* cubic Laves phase LaOs2: r2SCAN+rVV10 unit cell volume (Z = 8) 455.8 Å³
* La2PtAl6Si4 [R-3m]: r2SCAN unit cell volume (hexagonal axes, Z = 3) 808.8 Å³